DFT results

formula	symmetry	theory	volume of the unit cell [Å³]	number of formula units Z
triclinic Ta₃NbAs₄P₄	#1	PBEsol	200.4	1